DFT results

* HgZn2SeTe2 (Imm2), -0.5% uniaxial strain along [010]: PET-MAD-S 1.6+D3(BJ) (machine-learned potential) energy relative to the unstrained structure 0.135 meV per atom, uniaxial stress σ (positive in tension) -0.302 GPa
* 2H-Ge0.5Si0.5, electrons: r2SCAN + SOC (remark: The undoped crystal's own electrons and holes change the coefficient by 10 μV/K or more up to 10¹⁸ per cm³ at 600 K and up to 10¹⁹ at 900 K, and the second set's often at heavier doping and lower temperature too. Those values hang on the gap, and on giving electrons and holes the same relaxation time. r2SCAN usually makes a gap too narrow. HSE06 gives these bands a gap of 0.91 eV) Seebeck coefficient at 300 K and a carrier concentration of 1e+18 cm⁻³ -602 uV/K, Seebeck coefficient at 300 K and a carrier concentration of 1e+19 cm⁻³ -405 uV/K, Seebeck coefficient at 300 K and a carrier concentration of 1e+20 cm⁻³ -217 uV/K, Seebeck coefficient at 300 K and a carrier concentration of 1e+21 cm⁻³ -68 uV/K
* Y4Pt5Zn (C2/m, No. 12): r2SCAN atomic volume 20.4 Å3/atom
* CaMg(AsO4)F (C2/c), Si on As's site: r2SCAN with HSE06 band edges (remark: further charges may be stable) (0/-) acceptor level above the valence band 1.56 eV, (0/-) acceptor level below the conduction band 4.76 eV
* Au3SnSb2 (I4/mmm, No. 139): r2SCAN real dielectric function ε1(633 nm) -32, optical dielectric constant (imaginary part, 633 nm) 24
* Cmcm ZrSi(010) on Fm-3m LuS(100): r2SCAN+rVV10 interfacial work of separation 2.10 J/m2, shortest interatomic distance across the interface 2.65 Å, work function of ZrSi minus that of LuS 2.20 eV
* Ta2W2Ru (I4/mmm, No. 139): r2SCAN E_f -0.24 eV/atom
* Hf2Cu2Al3 (Cmcm, No. 63): r2SCAN DOS at the Fermi level 0.43 per eV per atom
* LiP (P21/c, No. 14), at T = 300 K: r2SCAN median phonon group velocity (heat-carrying modes, minimum-κ direction) 2.3 km s⁻¹, median heat-carrier lifetime in the least thermally conductive direction 3.2 ps
* MnPS4 (C2/m, No. 12): r2SCAN+rVV10 (remark: metallic, and in good metals electrons carry most of the heat) K/μ 1.34, compressional wave velocity 5.18 km s⁻¹, transverse speed of sound 3.17 km s⁻¹, Debye-averaged speed of sound 3.50 km s⁻¹, θD 398 K, minimum phonon thermal conductivity 0.94 W/m-K
* Hf3Co6Al2 (Im-3m, No. 229): r2SCAN absolute value of the spin moment μS at the Hf site (SOC included) 0.19 μ_B, absolute value of the spin moment μS at the Co site (SOC included) 1.12 μ_B, total spin magnetic moment with spin-orbit coupling 4.80 μB per formula unit
* Mo3P2 (Pnma, No. 62): r2SCAN DOS at the Fermi level 0.56 per eV per atom
* Ba2MgGa2P4 (C2/m, No. 12), C(P), 4i Wyckoff site with reduced coordinates (0.21, 0, 0.18): HSE06 (+/-) transition level above the valence band 0.54 eV, (+/-) transition level below the conduction band 0.37 eV
* Ca2PdCuP2 (P-6m2, No. 187): r2SCAN room-temperature resistivity 21.4 μΩ-cm
* MgSO4 (I-4, No. 82): BLYP lowest ω_opt(Γ) (< 0 if imaginary) 88.72 cm^-1
* B (Pnnm, No. 58), Li(i): HSE06 (+/0) donor level above the valence band 2.17 eV, (+/0) donor level below the conduction band 0.04 eV
* BaAu3Ge(001) surface (P4/nmm, No. 129), Au-terminated, with 2 Ba beneath: r2SCAN vacuum work function 3.25 eV
* ScMnPd2 (P4/mmm): r2SCAN magnetic moment 0.00 μ_B/atom
* TiGaSi (Cmcm), +2.4% biaxial strain in the (001) plane, other dimensions held: PBEsol (remark: without LO-TO splitting) top zone-centre optical mode 380 cm^-1
* ZrNi4P2 (P42/mnm, No. 136): r2SCAN B0 212 GPa
* Rh2Sn5 (C2/c, No. 15): r2SCAN DOS at the Fermi level 0.41 per eV per atom
* K2BiInS4 (P2/m, No. 10): r2SCAN+rVV10 hole effective mass mh* at 2° from [100] 0.89 m_e, effective mass of holes in the b direction 1.1 m_e, hole effective mass at 2° from the normal to the ab plane 12 m_e
* CsYZnSe3 (Cmcm, No. 63), holes: r2SCAN + SOC Seebeck coefficient at 300 K and a carrier concentration of 1e+18 cm⁻³ 489 uV/K, Seebeck coefficient at 300 K and a carrier concentration of 1e+19 cm⁻³ 296 uV/K, Seebeck coefficient at 300 K and a carrier concentration of 1e+20 cm⁻³ 133 uV/K, Seebeck coefficient at 300 K and a carrier concentration of 1e+21 cm⁻³ 32 uV/K
* Zr2MnRh (Cmmm, No. 65): PBEsol E_f -0.48 eV/atom